DFT results

* Ba3Si6O9N4 in P3: DFT (r2SCAN) isochoric specific heat capacity (298 K) 0.456 kJ/(kg K)
* Ti4GeN2 in Cmcm, no. 63: mTASK density of states N(E) averaged over approximately EF ± 0.4 eV 0.435 states/eV per atom
* RuAuZn2 in P4/mmm, neutral Ru-on-Au antisite, 32-atom cell: optPBE-vdW density of states N(E) averaged over approximately EF ± 0.4 eV 0.633 states/eV per atom
* CsGaTe2 in C2/c, no. 15: r2SCAN+rVV10 bulk modulus B 21 GPa
* Ni2MnGa in I4/mmm, no. 139: DFT (r2SCAN) % change in a per 1% change in cell volume 0.42, percentage change in lattice constant c for a volume change of 1% 0.17
* Y3AgIn3Ge2 in P-62m, no. 189: DFT (r2SCAN) In 5p electron count per atom (filled states) 2.2, occupied In 5p band center relative to the Fermi level -3.40 eV, Ge 4s electron count per atom (filled states) 1.3, occupied Ge 4s band center relative to the Fermi level -8.91 eV, Ge 4p electron count per atom (filled states) 3.0, occupied Ge 4p band center relative to the Fermi level -2.97 eV
* Ir2Si in Pnma: DFT (r2SCAN) formation enthalpy -0.5 eV per atom
* P4_2/nmc ZrO2(001)/Ia-3 Sc2O3(100) heterojunction: r2SCAN+rVV10 with HSE06 band edges valence band offset Ev(film) − Ev(substrate) -0.579 eV, conduction band offset Ec(film) − Ec(substrate) -0.572 eV
* P6_3/m Si3N4(0001)/P6_3mc ZnS(0001)A [4H polytype] heterojunction: r2SCAN+rVV10 with HSE06 band edges conduction band offset Ec(film) − Ec(substrate) 3.53 eV
* W(110) on HfO2(001) (baddeleyite structure): r2SCAN+rVV10 interfacial separation 1.47 Å
* KTl3Cu4O4 in Cm, temperature: 300, bands: hse06, carriers: holes, doping: 19: r2SCAN's bands fitted to HSE06's (with spin-orbit coupling) bandgap of the input band structure (HSE06 with SOC) 1.40 eV
* Mg7Ga4 in P-6m2, no. 187: DFT (r2SCAN) shortest Mg–Ga bond length 2.74 Å
* ordered In0.5Ga0.5N in I-42d, no. 122, vacant In site: r2SCAN with HSE06 band edges (remark: further charges may be stable) zero-phonon line (ZPL) for hole capture at q = +2 0.94 eV, relaxation energy for hole capture in charge state +2 0.44 eV, peak emission energy Eem for hole capture at charge +2 (if radiative) 0.50 eV, emission FWHM at 300 K for hole capture in charge state +2 0.41 eV
* Ba3GeO5 in R3m, no. 160: DFT (r2SCAN) density of states effective mass for electrons 0.46 mₑ, NC (300 K) 7.7e+18 cm^-3, spacing of the two lowest CBs 0.78 eV, hole effective mass mh* 6.9 mₑ, valence-band density-of-states effective mass 10 mₑ, valence-band effective DOS at 300 K 8.1e+20 cm^-3
* AgScF5 in Immm: DFT (r2SCAN) calculated band gap Eg 1.0 eV
* SrIrGa in C2/m, no. 12: DFT (r2SCAN) mean net atomic charge of Sr from Bader analysis 1.35 e, mean net atomic charge of Ir from Bader analysis -1.37 e, mean net atomic charge of Ga from Bader analysis 0.02 e
* RbCuZrS3 in Cmcm, no. 63: DFT (r2SCAN) mh* along a 0.32 mₑ, hole effective mass along the c axis 0.85 mₑ, effective mass of holes in the b direction 25 mₑ
* amorphous Si20As13Se67: r2SCAN+rVV10 (remark: a learned potential made the glass) ρ 3.672 g/cm^3, Young's modulus 12.015 GPa, mean coordination 2.530, mean bond length 2.337 Å, formation energy per atom (E_form) -0.260 eV per atom
* AgTaS3 in Cmcm, interstitial Ag, in the growth that favours it most: r2SCAN with HSE06 band edges defect formation energy with EF halfway between the VBM and CBM 0.76 eV
* CdZn3Se4 in P-43m, Se on Zn's site: r2SCAN with HSE06 band edges (remark: further charges may be stable) number of unpaired electrons per defect of charge +2 0.00, number of unpaired electrons per defect of charge +1 1, number of unpaired electrons per defect of charge 0 0.00, number of unpaired electrons per defect of charge -2 0.00
* KBaCd2V3O11 in P21/c: r2SCAN+U bulk modulus B 43 GPa
* Rh(001)/antifluorite-type Li2O(111) stack: r2SCAN+rVV10 (remark: this method failed a lab check: a work of adhesion's change between two substrates) work of separation 1.06 J m-2, work of adhesion (capped at twice the metal surface energy) 1.06 J m-2, contact angle 131 deg
* BaBOF3 in P21/c, Se substituting for F (site 2 of 3), 1 in 24: r2SCAN+D3(BJ)-ATM (remark: doubtful: the cell isn't fully relaxed) net magnetic moment of the simulation cell (spin only) 1 μB, maximum site-projected spin moment 0.740 μB
* Pnma LaGaO3(110)/R-3 NaBiO3(0001) heterojunction: r2SCAN+rVV10 with HSE06 band edges valence band offset Ev(film) − Ev(substrate) 1.21 eV, conduction band offset Ec(film) − Ec(substrate) 4.08 eV
* Zn2FeAl3O8 in R-3m, no. 166, (01-12) surface, top layer a half layer of Al2O4, then Zn, from the bulk band edges: hybrid DFT (HSE06) surface electron affinity (EA) 3.7 eV
* CaPtH6 in R-3m, no. 166: DFT (r2SCAN) average Bader volume per Ca atom 13.7 Å³, average Bader volume per Pt atom 20.7 Å³, average Bader volume per H atom 6.7 Å³
* Ag2MgGeO4 in I-4, O vacancy, in equilibrium with the phases into which the crystal would decompose: r2SCAN with HSE06 band edges (remark: further charges may be stable) defect formation energy with EF halfway between the VBM and CBM 2.70 eV
* L10 PdAg in P4/mmm, no. 123, (101) surface: DFT (r2SCAN) workfunction 4.8 eV
* CuMnO3F in C2/m, no. 12: r2SCAN+U μ0M 0.61 T, spin polarisation at the Fermi level 100 %
* Ca4PrO(BO3)3 in Cm: HSEsol formation enthalpy -3.1 eV per atom
* ZnS in P3m1, no. 156, (11-20) surface, top layer ZnS, then ZnS, from the bulk band edges: DFT (r2SCAN) surface ionisation energy 6.3 eV; vs lab value: ZnS (phase not stated): surface ionisation energy 7.5 eV (photothreshold)
* ScMnFe2C in P4/mmm: DFT (r2SCAN) volume 13 Å³/atom